With DFT-r2SCAN, we obtain for orthorhombic Pt3Si a cell volume of 237.5 Å³, a number of formula units Z of 4 and a volume per atom of 14.84 Å³.